First-principles data

When rhombohedral Rb4Pu3SnTe8 (R-3m) is calculated with r2SCAN+rVV10, the N(EF) with SOC is 0.65 per eV per atom.

When Ba2Au6Si3 (P-62m) is calculated with r2SCAN meta-GGA, the N(EF) with SOC is 0.42 per eV per atom.

When tetragonal CaMgSn6 (P4/mmm) is calculated with r2SCAN meta-GGA, the N(EF) with SOC is 0.35 per eV per atom.

When Ni3Sb2Te2 (C2/m) is calculated with r2SCAN meta-GGA, the N(EF) with SOC is 0.55 per eV per atom.

When HfZr2Zn3 (P4/mmm) is calculated with r2SCAN meta-GGA, the N(EF) with SOC is 0.17 per eV per atom and the cohesive energy with SOC is 3.90 eV atom⁻¹.

When cubic NaTl4Np3O12 (Im-3m) is calculated with r2SCAN meta-GGA, the N(EF) with SOC is 0.70 per eV per atom.

When tetragonal NiIr3 (I4/mmm) is calculated with r2SCAN meta-GGA, the N(EF) with SOC is 1.03 per eV per atom and the cohesive energy with SOC is 5.93 eV atom⁻¹.

When Pd8Bi2As (C2/m) is calculated with r2SCAN meta-GGA, the N(EF) with SOC is 0.48 per eV per atom.

We ran r2SCAN meta-GGA on hexagonal Sc4ZnC2Sb (P-6m2) and found that its N(EF) with SOC is 0.38 per eV per atom.

We ran r2SCAN meta-GGA on orthorhombic V2WRu5 (Pbam) and found that its N(EF) with SOC is 0.46 per eV per atom and its cohesive energy with SOC is 6.07 eV atom⁻¹.

We ran r2SCAN+rVV10 on AuBrF (Imma) and found that its N(EF) with SOC is 0.19 per eV per atom.

We ran r2SCAN meta-GGA on tetragonal VAu6Zn (P4/mmm) and found that its N(EF) with SOC is 0.38 per eV per atom.